Within DFT (r2SCAN), Bi1 K2 Np1 O6 [#225] is found to have a unit-cell volume of 648.4 Å³, a number of formula units Z of 4 and a volume per atom of 16.21 Å³.